Computed values

compound & symmetry & theory & cell volume (Z = 2) [Å³] & volume per atom [Å³] \\
\hline
H$_{4}$NiO$_{2}$Br$_{2}$ & No. 12 & PBEsol & 234.3 & 13.02 \\